Computed values

| Crystal | Space group | Method | Formation energy per atom [eV atom⁻¹] |
|---|---|---|---|
| monoclinic Mg$_3$Nb$_2$O$_8$ | C2/m, No. 12 | DFT-r2SCAN | -2.95 |
| tetragonal CaRuPtSi$_2$ | I$\bar{4}$m2, No. 119 | DFT (LDA) | -0.93 |
| orthorhombic Y$_4$AlTe$_3$ | Cmmm, No. 65 | r2SCAN+rVV10 | -1.29 |
| tetragonal RhPt$_8$ | I4/mmm, No. 139 | r2SCAN+SOC | 0.00 |